Simulation summary

Calculations on UNi4Al in F-43m, no. 216 (+3% equibiaxial strain in (001)) with MACE-MPA-0 (machine-learned potential) (remark: without LO-TO splitting) yield a top zone-centre optical mode of 322 cm⁻¹.